| Formula | Symmetry | Method | Remark | Result |
|---|---|---|---|---|
| Cs4O12Pu3 | I4/mmm | r2SCAN | - | unit cell volume (38 atoms) 711.0 Å³ |
| Br7CsGaSb | Cm | r2SCAN | - | unit cell volume 764.0 Å³; number of formula units Z 2 |
| Ir3RhSi2 | P-4m2 | r2SCAN | - | unit-cell volume 87.84 Å³; number of formula units Z 1 |
| AsBi2Ga4Sb | P3m1 | r2SCAN | - | unit cell volume 230.8 Å³; number of formula units Z 1; volume per atom 28.85 Å³ |
| filled skutterudite Fe4LaSb12 | - | r2SCAN | - | unit cell volume (34 atoms) 771.8 Å³ |
| GaPt3 | P4/mbm | PBE | - | volume of the unit cell (16 atoms) 245.6 Å³; volume per atom 15.35 Å³ |
| GaMg2Rh4Sn | P4/mmm | r2SCAN | - | cell volume V (Z = 1) 117.4 Å³ |
| CGe2Pb3 | Cm | vdW-DF-cx | - | unit cell volume 672.1 Å³; number of formula units Z 4 |
| AlBMgO4 | Pnma | PBE0 | - | cell volume 241.6 Å³; number of atoms in the cell 28; volume per atom 8.630 Å³ |
| LiO4Ti3 | Cmmm | SevenNet-0 (machine-learned potential) | - | volume of the conventional unit cell (Z = 2) 149.5 Å³ |
| Li6PO5I | F-43m | WC | - | unit-cell volume 598.1 Å³; number of atoms in the cell 52 |
| Ba4F6O | P42/nmc | PBE0 | - | cell volume (22 atoms) 474.3 Å³ |
| 3R-indium monoselenide | - | PBEsol+D3 | - | cell volume V (hexagonal axes) 345.1 Å³; number of formula units Z 6 |
| HfMoN2Zr | Cm | r2SCAN | - | unit cell volume 261.3 Å³; number of atoms in the cell 20 |
| CSi2Sn9 | P3m1 | MS-PBEl | - | unit-cell volume (Z = 1) 352.7 Å³ |
| NbO10V3 | Pm | MACE-MPA-0+D3(BJ) (machine-learned potential) | - | conventional cell volume 185.7 Å³; number of atoms in the cell 14; volume per atom 13.26 Å³ |
| CaO5Ti2 | Pmmn | PBEsol | - | cell volume V 203.2 Å³; number of formula units Z 2; volume per atom 12.70 Å³ |
| Mg2SeTe | R3m | MACE-MPA-0 (machine-learned potential) | - | unit cell volume (hexagonal axes) 367.2 Å³; number of formula units Z 3 |
| Pt2Si | I4/mmm | MACE-MPA-0 (machine-learned potential) | doubtful | unit-cell volume 93.68 Å³; number of atoms in the cell 6 |
| AsCoRh | Pnma | r2SCAN | - | unit cell volume 155.2 Å³; number of atoms in the cell 12; volume per atom 12.93 Å³ |
| GeNbY | P4/nmm | revTPSS | - | unit cell volume (6 atoms) 125.1 Å³ |
| body-centered cubic titanium | - | PBE | - | unit cell volume (2 atoms) 34.34 Å³; volume per atom 17.17 Å³ |
| Cr2N8Ta5W | C2/m | PBEsol | - | cell volume V 317.3 Å³; number of atoms in the cell 32 |
| FeRhTi4 | P4/mmm | PBEsol | - | unit-cell volume 85.59 Å³; number of atoms in the cell 6; volume per atom 14.26 Å³ |